First-principles data

r2SCAN meta-GGA predicts that SnBiSbO6 (P-31c) has an ω_max of 671 cm^-1, a highest zone-centre LO frequency of 671 cm^-1, an average phonon wavenumber of 350 cm^-1, a Debye temperature from the first moment of the phonon density of states of 672 K, a max. phononic bandgap width of 27 cm^-1 and a ZPE of 65.1 meV per atom.
HSE06+D3(BJ) gives Nb substituting for Mo (NbMo) (site 3 of 3) in Mo3WS2Te6 (Pm) (1 out of 6) a substitution energy of -1.0 eV.
TASK gives AgHf2Ti intermetallic (P4/mmm) a DOS near EF (about ±0.2 eV) of 0.761 states/eV per atom and an average electron speed at the Fermi level of 2.744 10⁵ m/s.
MACE-MPA-0 (machine-learned potential) predicts that the calcium lanthanum tin oxide CaLa2SnO6 (R3) has a lowest q = 0 optical phonon frequency ν_opt (minus sign if imaginary) of 110.8 cm^-1.
r2SCAN meta-GGA gives HfCu6Al (Pmm2) an orbital-resolved DOS at EF for Hf 5d (eV⁻¹ per Hf atom) of 1.02, an orbital-resolved DOS at EF for Cu 3d (eV⁻¹ per Cu atom) of 0.098 and an orbital-resolved DOS at EF for Al 3p (eV⁻¹ per Al atom) of 0.24.
r2SCAN meta-GGA gives Gd4B4O11F2 (C2/c) an elastic stiffness C46 of -4.8 GPa.
r²SCAN+SOC predicts that holes in In2AlP3 (I-4m2) has a 900 K Seebeck coefficient when doped to 1e+18 carriers per cubic centimeter of 676 uV/K, a 900 K Seebeck coefficient when doped to 1e+19 carriers per cubic centimeter of 479 uV/K, a 900 K Seebeck coefficient when doped to 1e+20 carriers per cubic centimeter of 288 uV/K and a 900 K Seebeck coefficient when doped to 1e+21 carriers per cubic centimeter of 129 uV/K.
r2SCAN meta-GGA predicts that Sr2O2F2 (C2/m) has an rms displacement of Sr along the a axis at 298 K of 0.085 Å, a b-axis RMS displacement of Sr at 298 K of 0.083 Å, a root mean square atomic displacement (Sr, ∥ c, 298 K) of 0.081 Å, an rms displacement of O along the a axis at 298 K of 0.099 Å, a b-axis RMS displacement of O at 298 K of 0.092 Å and a root mean square atomic displacement (O, ∥ c, 298 K) of 0.110 Å.
r2SCAN meta-GGA predicts that Ti(AsO4)F (C2/c) (at 300 K) has a lattice thermal conductivity along the a axis of 7.4 W m-1 K-1, a b-direction phonon thermal conductivity kph of 2.9 W m-1 K-1 and a κL,c of 7.0 W m-1 K-1.
r²SCAN+rVV10 predicts that ScRbGeSe3 (P21/m) has a number of 4p electrons per rubidium atom in filled states of 6.0, a Rb 4p-band center vs. VBM (occupied states) of -11.39 eV, a number of 3d electrons per scandium atom in filled states of 1.6, a number of 4s electrons per germanium atom in filled states of 1.6, a Ge 4s-band center vs. VBM (occupied states) of -7.53 eV and a number of 4p electrons per germanium atom in filled states of 2.2.
HSE06 hybrid DFT gives MgAs2Te2Se2 (Pnma) a theoretical E_gap of 0.9 eV.
G₀W₀@r²SCAN gives chalcopyrite cadmium germanium arsenide (start: r²SCAN) a smallest direct quasiparticle gap from G0W0 on top of r2SCAN of 0.41 eV and a r2SCAN-based G0W0 direct–fundamental gap difference of 0.00 eV. Measurements on it find a band gap of 0.53 eV.
r²SCAN+rVV10 predicts that the WC (10-10) (P-6m2)/LaYO3 (100) (Pnma) interface (remark: this method failed a lab check: work of separation) has an interface separation energy of 1.80 J m⁻².
derived from a search for surface states (r²SCAN+rVV10) gives the silver iridium sulfide AgIrS2 (P21/m) (remark: may differ on a face or cut of like energy) a bulk bandgap retention at the surface with a semilocal functional of 80 %.
a device simulation on DFT inputs gives In6S7 (hexaindium heptasulfide) (P21/m) (wavelength: 850, thickness: 600, diameter: 5, bias: 1.2, gap: HSE06, bands: hse06, electron mobility: 2300, hole mobility: 1200) (remark: with an input set by hand) a photodiode electron mobility μn of 2300.0 cm²/(V s) and a μp in the photodiode of 1200.0 cm²/(V s).
r2SCAN meta-GGA predicts that CuGe2As3 (Cc) has an elastic stiffness C11 of 140 GPa, an elastic stiffness C12 of 42.8 GPa, an elastic stiffness C13 of 34.8 GPa, an elastic stiffness C22 of 140 GPa, an elastic stiffness C23 of 35.6 GPa and an elastic stiffness C33 of 145 GPa.
r2SCAN meta-GGA gives LaAlGe (P63/mmc) an EFG tensor eigenvalue Vzz for La of 3.57 ×10²¹ V/m², an EFG asymmetry parameter η at the La site of 0.00, a magnitude of the La quadrupole coupling constant of 17.8 MHz, a highest NQR transition frequency for La of 3.81 MHz, an EFG tensor eigenvalue Vzz for Al of -0.97 ×10²¹ V/m² and an EFG asymmetry parameter η at the Al site of 0.00.
r2SCAN meta-GGA predicts that Ag2Au3Zn4 intermetallic (C2/m) has a CIELAB lightness of 88, a CIE a* of 9, a CIELAB b* (+ yellow, − blue) of 13 and a CIELAB chroma of 16.
the RPA on formation and cohesion (on r²SCAN's orbitals) predicts that ScZrTa4C4 (R-3m) has a cohesive energy E_coh from ACFDT-RPA of 7.84 eV per atom.
r²SCAN+rVV10 predicts that the cesium gold bromide Cs3Au2Br11 (P21/c) has an E above hull of 0.0 meV per atom, a cohesive energy per atom of 2.59 eV per atom, a ρ of 5.01 g/cc and an E_form (SOC) of -0.950 eV per atom.
r2SCAN meta-GGA predicts that Ti8FeCu3 intermetallic (P4/mmm) has an imaginary part of the dielectric constant due to interband transitions at 0.5 eV of 63, an imaginary part of the dielectric constant due to interband transitions at 0.75 eV of 43, an imaginary part of the dielectric constant due to interband transitions at 1 eV of 35, an imaginary part of the dielectric constant due to interband transitions at 1.25 eV of 37, an imaginary part of the dielectric constant due to interband transitions at 1.5 eV of 29 and an imaginary part of the dielectric constant due to interband transitions at 2 eV of 31.
r2SCAN meta-GGA gives the bismuth aluminum telluride BiAl3Te6 (P-31c) a bulk elastic modulus of 10 GPa.
r2SCAN meta-GGA gives Sc4C2BiSb (P-6m2) a heat of formation of -0.8 eV per atom.
Boltzmann equation in r²SCAN, with Ga's mass set to 27 gives ordered Ga0.2Al0.8N (R3m) (temperature: 300, grain: 20, mass of: Ga, mass: 27.0) a directionally averaged κL at room temperature from the r2SCAN phonon BTE with one element's mass altered of 234.20 W m-1 K-1, a phonon thermal conductivity κph in the highest-κ direction at room temperature, from the Boltzmann equation with r2SCAN and a modified mass for one element of 246.72 W m-1 K-1, a lowest directional κL at room temperature (r2SCAN, phonon BTE, mass of one element altered) of 209.16 W m-1 K-1, a lattice thermal conductivity anisotropy κ_max/κ_min at room temperature with one element's mass changed (BTE, r2SCAN) of 1.18, an orientationally averaged lattice thermal conductivity κl at room temperature with monoisotopic elements and mass substitution on one species (Peierls–Boltzmann equation, r2SCAN) of 238.35 W m-1 K-1 and a r²SCAN BTE mode-averaged phonon linewidth normalized by frequency at room temperature with mass substitution on one element of 0.20 %.